r²SCAN+rVV10 predicts that O2Te in C2/c (at T = 300 K) has a cubic anharmonic force as a percentage of the harmonic force at classical thermal displacements of 13, a percentage contribution of four-phonon processes to the scattering of heat-carrying phonons of 9 and an off-diagonal contribution to lattice thermal conductivity in percent of 2.

r2SCAN gives Al4S7Sn in Pc (at T = 600 K) a cubic anharmonic force as a percentage of the harmonic force at classical thermal displacements of 24, a percentage contribution of four-phonon processes to the scattering of heat-carrying phonons of 32 and an off-diagonal contribution to lattice thermal conductivity in percent of 38.